AlBNP (P-6m2)
functional: DFT-LDA
conventional cell volume (4 atoms): 55.97 Å³

Cu2MgSiSSe3 (Cm)
functional: PET-OMat-S (machine-learned potential)
unit cell volume (Z = 2): 344.2 Å³

GaAlB2N4 (Cm)
functional: MACE-MPA-0 (machine-learned potential)
cell volume: 134.4 Å³
number of formula units Z: 2

Ta2O5 (Cmmm)
functional: PET-OMat-S (machine-learned potential)
unit cell volume: 197.9 Å³
number of formula units Z: 2

CsFe2Sb2 (Cmcm)
functional: DFT (r2SCAN)
volume of the unit cell (Z = 4): 578.4 Å³

NbNiB2 (Pnma)
functional: DFT (r2SCAN)
cell volume V: 153.0 Å³
number of formula units Z: 4

TiOsRuSi (F-43m)
functional: SCAN
unit cell volume: 211.1 Å³
number of atoms in the cell: 16

GeSi5 (C2/m)
functional: Tersoff (force field)
unit cell volume: 490.5 Å³
number of formula units Z: 4

SiAsH (P3m1)
functional: SevenNet-0+D3(BJ) (machine-learned potential)
volume of the conventional unit cell: 57.45 Å³
number of formula units Z: 1

alpha-P4S3
functional: optB86b-vdW
unit cell volume (56 atoms): 1346 Å³

Ni3GaSi2 (P6/mmm)
functional: DFT (PBEsol)
volume of the conventional unit cell: 77.19 Å³
number of formula units Z: 1
volume per atom: 12.86 Å³

MgZrN2 (I41/amd)
functional: DFT (r2SCAN)
unit cell volume (Z = 4): 182.6 Å³

Nb2W5 (R-3m)
functional: PET-OMAD-S (machine-learned potential)
cell volume (hexagonal axes): 339.8 Å³
number of atoms in the cell: 21

HgSe (P42/mnm)
functional: PET-MAD-S 1.6 (machine-learned potential)
conventional cell volume: 251.7 Å³
number of atoms in the cell: 8

FePt2Ni (Pmmm)
functional: MACE-MPA-0 (machine-learned potential)
unit cell volume: 54.97 Å³
number of formula units Z: 1

ScZr2Te2 (I4/mmm)
functional: r²SCAN+rVV10
unit cell volume: 256.6 Å³
number of atoms in the cell: 10

Cs2SnO2 (P-1)
functional: DFT (PBEsol)
unit cell volume: 543.4 Å³
number of formula units Z: 4

Cu3Pt (Fm-3m)
functional: DFT (PBE)
conventional cell volume: 208.6 Å³
number of atoms in the cell: 16

ZrRuTe (F-43m)
functional: DFT (PBEsol)
volume of the conventional unit cell: 243.5 Å³
number of atoms in the cell: 12

TlSbS3 (Cmc21)
functional: rVV10
conventional cell volume: 505.2 Å³
number of formula units Z: 4

Sc3OsC4 (Immm)
functional: DFT (r2SCAN)
unit-cell volume (16 atoms): 184.5 Å³

Nb4AlC2 (P63/mmc)
functional: DFT (r2SCAN)
conventional cell volume (14 atoms): 202.2 Å³

WMoP2As2 (Cm)
functional: DFT (PBEsol)
volume of the unit cell: 187.2 Å³
number of atoms in the cell: 12
volume per atom: 15.60 Å³

Sn3SiS2F6 (P31m)
functional: r²SCAN+rVV10
unit cell volume: 209.6 Å³
number of atoms in the cell: 12

B2 MgTl
functional: DFT-LDA
cell volume: 45.60 Å³
number of atoms in the cell: 2
volume per atom: 22.80 Å³

Au9HgSn2 (C2)
functional: PET-OMat-S (machine-learned potential)
cell volume V: 465.8 Å³
number of atoms in the cell: 24

MgZn7O8 (Pm)
functional: PET-OMat-S (machine-learned potential)
volume of the unit cell: 198.1 Å³
number of formula units Z: 1
volume per atom: 12.38 Å³

CsGaH3 (P-1)
functional: DFT (r2SCAN)
unit cell volume (Z = 2): 198.4 Å³

CaAu2SiSe4 (I222)
functional: DFT (PBEsol)
cell volume: 396.6 Å³
number of atoms in the cell: 16
volume per atom: 24.78 Å³

Sn3TiTe8 (R-3m)
functional: r²SCAN+D3(BJ)
volume of the conventional unit cell (hexagonal axes, Z = 3): 1119 Å³

ZrSnSe2Te2 (P2/m)
functional: rVV10
unit cell volume: 181.4 Å³
number of atoms in the cell: 6

LuAsS (P4/nmm)
functional: DFT (r2SCAN)
cell volume V: 117.4 Å³
number of atoms in the cell: 6
volume per atom: 19.56 Å³